{"formula": "TbIrSb", "sg": "F-43m", "xc": "DFT-r2SCAN", "remark": "4f moments left out", "total magnetic moment [μB/formula unit]": 0.00}
{"formula": "MnCo3PtNi3", "sg": "P-4m2", "xc": "TPSS", "remark": "another spin order may be lower", "total magnetic moment [μB/formula unit]": 9.97}
{"formula": "BiIn4Te3", "sg": "Pm-3m", "xc": "r2SCAN+rVV10", "total magnetic moment [μB/formula unit]": 0.00}
{"formula": "Y2Co2ZnSi3", "sg": "Amm2", "xc": "DFT-r2SCAN", "total magnetic moment [μB/formula unit]": 0.00}
{"formula": "Rh2Ge", "sg": "Pnma", "xc": "DFT-PBE", "total magnetic moment [μB/formula unit]": 0.00}
{"formula": "BiVN2Br2", "sg": "Amm2", "xc": "PBE+D3(BJ)", "total magnetic moment [μB/formula unit]": 0.00}
{"formula": "perovskite SrVO3", "xc": "DFT-r2SCAN", "total magnetic moment [μB/formula unit]": 0.99}
{"formula": "CuPt-ordered Ga2AsP", "xc": "DFT-r2SCAN", "total magnetic moment [μB/formula unit]": 0.00}
{"formula": "SnGe", "sg": "Pnnm", "xc": "DFT-r2SCAN", "total magnetic moment [μB/formula unit]": 0.00}
{"formula": "La2Y3Pt2In4", "sg": "Pbam", "xc": "DFT-r2SCAN", "total magnetic moment [μB/formula unit]": 0.00}
{"formula": "Cs3NbTe4", "sg": "P-421c", "xc": "DFT-r2SCAN", "total magnetic moment [μB/formula unit]": 0.00}
{"formula": "Mn2FeWO6", "sg": "P1", "xc": "r2SCAN+U", "total magnetic moment [μB/formula unit]": 0.00}
{"formula": "BaFe2P4", "sg": "Fddd", "xc": "DFT-PBE", "total magnetic moment [μB/formula unit]": 0.00}
{"formula": "V2Se5", "sg": "Pmmn", "xc": "DFT-PBE", "remark": "another spin order may be lower", "total magnetic moment [μB/formula unit]": 0.86}
{"formula": "CuCoO2", "sg": "P-1", "xc": "r2SCAN+U", "total magnetic moment [μB/formula unit]": 0.33}
{"formula": "NdCdSn", "sg": "I4/mmm", "xc": "DFT-r2SCAN", "remark": "4f moments left out", "total magnetic moment [μB/formula unit]": 0.00}
{"formula": "Sc3Au", "sg": "Cmcm", "xc": "DFT-PBEsol", "total magnetic moment [μB/formula unit]": 0.00}
{"formula": "1T-TiSeS", "sg": "P3m1", "xc": "r2SCAN+rVV10", "total magnetic moment [μB/formula unit]": 0.00}
{"formula": "V4WO9", "sg": "P-1", "xc": "r2SCAN+U", "total magnetic moment [μB/formula unit]": 2.00}
{"formula": "Ga2GeTe", "sg": "I-42d", "xc": "HSEsol", "total magnetic moment [μB/formula unit]": 0.00}
{"formula": "double perovskite Cs2NaFeCl6", "xc": "revPBE+D3", "remark": "in its own antiferromagnetic order", "total magnetic moment [μB/formula unit]": 0.00}
{"formula": "RhCo2", "sg": "P4/nmm", "xc": "optPBE-vdW", "remark": "another spin order may be lower", "total magnetic moment [μB/formula unit]": 3.30}
{"formula": "Ba(SeCN)2", "sg": "C2/c", "xc": "r2SCAN+rVV10", "total magnetic moment [μB/formula unit]": 0.00}
{"formula": "Y2Co3Ir", "sg": "R-3m", "xc": "DFT-r2SCAN", "total magnetic moment [μB/formula unit]": 0.00}